## TaRhZn [P63/mmc]
r2SCAN results
energy above the convex hull: 89 meV per atom
cohesive energy per atom: 5.35 eV per atom
density of states at the Fermi energy: 0.63 per eV per atom
γ_bare: 4.44 mJ/(mol K²)
density: 13.06 g cm⁻³
formation energy per atom including spin-orbit coupling: -0.395 eV per atom

## Sc2ZrSnN [P4/mmm]
r2SCAN results
energy above the convex hull: 92 meV per atom
cohesive energy per atom: 5.52 eV per atom
density of states at the Fermi energy: 0.83 per eV per atom
γ_bare: 9.80 mJ/(mol K²)
density: 5.86 g cm⁻³
formation energy per atom including spin-orbit coupling: -1.163 eV per atom

## AcSiI [P-3m1]
r²SCAN+rVV10 results
energy above the convex hull: 2 meV per atom
cohesive energy per atom: 4.58 eV per atom
density of states at the Fermi energy: 0.32 per eV per atom
γ_bare: 2.22 mJ/(mol K²)
density: 6.40 g cm⁻³
formation energy per atom including spin-orbit coupling: -1.197 eV per atom

## BaYMn2S5 [P4/mmm]
r2SCAN results
energy above the convex hull: 69 meV per atom
cohesive energy per atom: 4.73 eV per atom
density of states at the Fermi energy: 0.09 per eV per atom
γ_bare: 1.98 mJ/(mol K²)
density: 4.13 g cm⁻³

## VFe5Al2 [I4/mmm]
r2SCAN results
energy above the convex hull: 92 meV per atom
cohesive energy per atom: 4.53 eV per atom
density of states at the Fermi energy: 0.60 per eV per atom
γ_bare: 11.36 mJ/(mol K²)
density: 6.38 g cm⁻³

## WNi9Sb2 [P4/mmm]
r2SCAN results
energy above the convex hull: 68 meV per atom
cohesive energy per atom: 4.62 eV per atom
density of states at the Fermi energy: 0.84 per eV per atom
γ_bare: 23.8 mJ/(mol K²)
density: 10.73 g cm⁻³
formation energy per atom including spin-orbit coupling: -0.040 eV per atom

## IrO3 [P6322]
r2SCAN results
energy above the convex hull: 106 meV per atom
cohesive energy per atom: 4.52 eV per atom
density of states at the Fermi energy: 0.63 per eV per atom
γ_bare: 5.92 mJ/(mol K²)
density: 9.54 g cm⁻³
formation energy per atom including spin-orbit coupling: -0.639 eV per atom

## BaAg2InSn [Imm2]
r2SCAN results
energy above the convex hull: 26 meV per atom
cohesive energy per atom: 3.08 eV per atom
density of states at the Fermi energy: 0.45 per eV per atom
γ_bare: 5.25 mJ/(mol K²)
density: 7.17 g cm⁻³
formation energy per atom including spin-orbit coupling: -0.399 eV per atom

## W3CrB4 [Amm2]
r2SCAN results
energy above the convex hull: 0.0 meV per atom
cohesive energy per atom: 6.91 eV per atom
density of states at the Fermi energy: 0.39 per eV per atom
γ_bare: 7.44 mJ/(mol K²)
density: 13.44 g cm⁻³
formation energy per atom including spin-orbit coupling: -0.375 eV per atom

## Sc5CuAu4 [P4/mmm]
r2SCAN results
energy above the convex hull: 8 meV per atom
cohesive energy per atom: 4.51 eV per atom
density of states at the Fermi energy: 0.59 per eV per atom
γ_bare: 13.8 mJ/(mol K²)
density: 9.45 g cm⁻³
formation energy per atom including spin-orbit coupling: -0.765 eV per atom

## BaInGa2Sn [Imm2]
r2SCAN results
energy above the convex hull: 37 meV per atom
cohesive energy per atom: 3.13 eV per atom
density of states at the Fermi energy: 0.23 per eV per atom
γ_bare: 2.65 mJ/(mol K²)
density: 6.29 g cm⁻³
formation energy per atom including spin-orbit coupling: -0.452 eV per atom

## C10H8Br4Cu2S8 [P21/c]
r²SCAN+rVV10 results
energy above the convex hull: 157 meV per atom
cohesive energy per atom: 4.21 eV per atom
density of states at the Fermi energy: 0.19 per eV per atom
γ_bare: 14.4 mJ/(mol K²)
density: 2.76 g cm⁻³

## EuCoGeN [P4/nmm]
r2SCAN results
energy above the convex hull: 0.0 meV per atom
cohesive energy per atom: 4.58 eV per atom
density of states at the Fermi energy: 0.77 per eV per atom
γ_bare: 7.24 mJ/(mol K²)
density: 8.16 g cm⁻³

## AuZn3 [Pmmn]
r2SCAN results
energy above the convex hull: 12 meV per atom
cohesive energy per atom: 2.13 eV per atom
density of states at the Fermi energy: 0.21 per eV per atom
γ_bare: 2.00 mJ/(mol K²)
density: 11.03 g cm⁻³
formation energy per atom including spin-orbit coupling: -0.178 eV per atom
experiment: AuZn3 (Pm-3n): formation enthalpy = -93.8 kJ/mol, or -0.243 eV/atom (298 K)

## LaYCo2Si4 [Pm]
r2SCAN results
energy above the convex hull: 30 meV per atom
cohesive energy per atom: 5.23 eV per atom
density of states at the Fermi energy: 0.40 per eV per atom
γ_bare: 7.44 mJ/(mol K²)
density: 5.59 g cm⁻³

## Ta2Ir3B5 [Imm2]
r2SCAN results
energy above the convex hull: 55 meV per atom
cohesive energy per atom: 7.36 eV per atom
density of states at the Fermi energy: 0.25 per eV per atom
γ_bare: 5.9 mJ/(mol K²)
density: 15.04 g cm⁻³
formation energy per atom including spin-orbit coupling: -0.529 eV per atom

## Sr2MgCu3Sb4 [P-4m2]
r2SCAN results
energy above the convex hull: 36 meV per atom
cohesive energy per atom: 3.29 eV per atom
density of states at the Fermi energy: 0.09 per eV per atom
γ_bare: 2.2 mJ/(mol K²)
density: 6.12 g cm⁻³
formation energy per atom including spin-orbit coupling: -0.574 eV per atom

## KBaAg2Te4 [I4mm]
r²SCAN+rVV10 results
energy above the convex hull: 0.0 meV per atom
cohesive energy per atom: 3.30 eV per atom
density of states at the Fermi energy: 0.24 per eV per atom
γ_bare: 4.48 mJ/(mol K²)
density: 6.11 g cm⁻³
formation energy per atom including spin-orbit coupling: -0.862 eV per atom

## La2Pt4Ga3Al [P-4m2]
r2SCAN results
energy above the convex hull: 6 meV per atom
cohesive energy per atom: 5.37 eV per atom
density of states at the Fermi energy: 0.80 per eV per atom
γ_bare: 18.9 mJ/(mol K²)
density: 11.04 g cm⁻³
formation energy per atom including spin-orbit coupling: -1.089 eV per atom

## Na3HgF6 [R3]
r2SCAN results
energy above the convex hull: 49 meV per atom
cohesive energy per atom: 3.17 eV per atom
density of states at the Fermi energy: 0.87 per eV per atom
γ_bare: 20.6 mJ/(mol K²)
density: 4.47 g cm⁻³
formation energy per atom including spin-orbit coupling: -2.280 eV per atom

## NiRhIn2 [P4/mmm]
r2SCAN results
energy above the convex hull: 83 meV per atom
cohesive energy per atom: 4.01 eV per atom
density of states at the Fermi energy: 0.58 per eV per atom
γ_bare: 5.44 mJ/(mol K²)
density: 10.2 g cm⁻³

## Fe3PtSb8 [P2/m]
r2SCAN results
energy above the convex hull: 71 meV per atom
cohesive energy per atom: 3.40 eV per atom
density of states at the Fermi energy: 0.22 per eV per atom
γ_bare: 6.4 mJ/(mol K²)
density: 8.52 g cm⁻³
formation energy per atom including spin-orbit coupling: -0.061 eV per atom

## Cs3TlMg2Cl9 [P-3m1]
r²SCAN+rVV10 results
energy above the convex hull: 50 meV per atom
cohesive energy per atom: 3.40 eV per atom
density of states at the Fermi energy: 0.23 per eV per atom
γ_bare: 8.2 mJ/(mol K²)
density: 3.85 g cm⁻³
formation energy per atom including spin-orbit coupling: -2.053 eV per atom

## Pt5Cu2 [C2/c]
r2SCAN results
energy above the convex hull: 78 meV per atom
cohesive energy per atom: 5.24 eV per atom
density of states at the Fermi energy: 0.91 per eV per atom
γ_bare: 15.05 mJ/(mol K²)
density: 18.18 g cm⁻³
formation energy per atom including spin-orbit coupling: -0.063 eV per atom

## Cu6FeTiSe8 [P-42m]
r2SCAN results
energy above the convex hull: 0.0 meV per atom
cohesive energy per atom: 3.78 eV per atom
density of states at the Fermi energy: 0.44 per eV per atom
γ_bare: 16.5 mJ/(mol K²)
density: 5.32 g cm⁻³

## Sc3Ir2In3 [P-62m]
r2SCAN results
energy above the convex hull: 12 meV per atom
cohesive energy per atom: 4.95 eV per atom
density of states at the Fermi energy: 0.59 per eV per atom
γ_bare: 11.20 mJ/(mol K²)
density: 9.09 g cm⁻³
formation energy per atom including spin-orbit coupling: -0.749 eV per atom

## La2Ir3PdSn4 [P-4m2]
r2SCAN results
energy above the convex hull: 14 meV per atom
cohesive energy per atom: 5.36 eV per atom
density of states at the Fermi energy: 0.64 per eV per atom
γ_bare: 15.0 mJ/(mol K²)
density: 10.73 g cm⁻³
formation energy per atom including spin-orbit coupling: -0.713 eV per atom

## MgAg2Sn [P4/mmm]
r2SCAN results
energy above the convex hull: 44 meV per atom
cohesive energy per atom: 2.76 eV per atom
density of states at the Fermi energy: 0.28 per eV per atom
γ_bare: 2.60 mJ/(mol K²)
density: 7.67 g cm⁻³
formation energy per atom including spin-orbit coupling: -0.078 eV per atom

## Sm3Co6Sn5 [Immm]
r2SCAN results
energy above the convex hull: 83 meV per atom
density of states at the Fermi energy: 0.66 per eV per atom
γ_bare: 21.7 mJ/(mol K²)
density: 8.68 g cm⁻³
non-4f contribution to the total magnetic moment: 0.00 μB per formula unit
formation energy per atom including spin-orbit coupling: -0.336 eV per atom

## Pd2SnP [Pnma]
r2SCAN results
energy above the convex hull: 86 meV per atom
cohesive energy per atom: 4.14 eV per atom
density of states at the Fermi energy: 0.27 per eV per atom
γ_bare: 2.52 mJ/(mol K²)
density: 8.47 g cm⁻³
formation energy per atom including spin-orbit coupling: -0.424 eV per atom

## Sc3PtO [Cmcm]
r2SCAN results
energy above the convex hull: 55 meV per atom
cohesive energy per atom: 6.01 eV per atom
density of states at the Fermi energy: 0.73 per eV per atom
γ_bare: 8.65 mJ/(mol K²)
density: 6.97 g cm⁻³
formation energy per atom including spin-orbit coupling: -1.892 eV per atom

## Zr8Rh3Cu [P4/mmm]
r2SCAN results
energy above the convex hull: 13 meV per atom
cohesive energy per atom: 5.95 eV per atom
density of states at the Fermi energy: 0.67 per eV per atom
γ_bare: 19.0 mJ/(mol K²)
density: 7.88 g cm⁻³